{"compound": "monoclinic ordered Ba0.5Sr0.5As3", "space_group": "Cm", "method": "HSE06 + SOC", "ratio of electrical conductivity to relaxation time along the highest-conductivity axis at 300 K without doping [×10¹⁸ per Ω m s]": 1.7, "ratio of electrical conductivity to relaxation time along the highest-conductivity axis at 600 K without doping [×10¹⁸ per Ω m s]": 7.4, "ratio of electrical conductivity to relaxation time along the highest-conductivity axis at 900 K without doping [×10¹⁸ per Ω m s]": 15, "undoped conductivity-to-relaxation-time ratio in the second most conductive principal direction at 300 K [×10¹⁸ per Ω m s]": 0.62, "undoped conductivity-to-relaxation-time ratio in the second most conductive principal direction at 600 K [×10¹⁸ per Ω m s]": 2.9, "undoped conductivity-to-relaxation-time ratio in the second most conductive principal direction at 900 K [×10¹⁸ per Ω m s]": 6.1}
{"compound": "AgIn2AsTe2", "space_group": "I-4m2", "method": "r2SCAN + SOC", "remark": "The undoped crystal's own electrons and holes change the coefficient by 10 μV/K or more up to 10¹⁹ per cm³ at 300 K, up to 10¹⁹ at 600 K and up to 10²⁰ at 900 K, and the second set's often at heavier doping and lower temperature too. Those values, of which some even have their sign reversed, hang on the gap, and on giving electrons and holes the same relaxation time. r2SCAN usually makes a gap too narrow. HSE06 gives these bands a gap of 0.34 eV", "a-axis electrical conductivity per relaxation time σ/τ of the undoped material at 300 K [×10¹⁸ per Ω m s]": 0.29, "a-axis electrical conductivity per relaxation time σ/τ of the undoped material at 600 K [×10¹⁸ per Ω m s]": 0.98, "a-axis electrical conductivity per relaxation time σ/τ of the undoped material at 900 K [×10¹⁸ per Ω m s]": 2.0, "σc/τ (undoped, 300 K) [×10¹⁸ per Ω m s]": 0.17, "σc/τ (undoped, 600 K) [×10¹⁸ per Ω m s]": 0.72, "σc/τ (undoped, 900 K) [×10¹⁸ per Ω m s]": 1.6}
{"compound": "rhombohedral bismuth(III) telluride", "space_group": "R3m", "method": "r2SCAN + SOC", "remark": "The undoped crystal's own electrons and holes change the coefficient by 10 μV/K or more up to 10¹⁸ per cm³ at 300 K, up to 10²⁰ at 600 K and up to 10²⁰ at 900 K, and the second set's often at heavier doping and lower temperature too. Those values, of which some even have their sign reversed, hang on the gap, and on giving electrons and holes the same relaxation time. r2SCAN usually makes a gap too narrow. HSE06 gives these bands a gap of 0.25 eV", "a-axis electrical conductivity per relaxation time σ/τ of the undoped material at 300 K [×10¹⁸ per Ω m s]": 0.072, "a-axis electrical conductivity per relaxation time σ/τ of the undoped material at 600 K [×10¹⁸ per Ω m s]": 1.5, "a-axis electrical conductivity per relaxation time σ/τ of the undoped material at 900 K [×10¹⁸ per Ω m s]": 4.8, "σc/τ (undoped, 300 K) [×10¹⁸ per Ω m s]": 0.013, "σc/τ (undoped, 600 K) [×10¹⁸ per Ω m s]": 0.29, "σc/τ (undoped, 900 K) [×10¹⁸ per Ω m s]": 1.2}
{"compound": "ZnAu2O4", "space_group": "I41/a", "method": "r2SCAN + SOC", "undoped electrical conductivity over relaxation time at 900 K [×10¹⁸ per Ω m s]": 0.0013}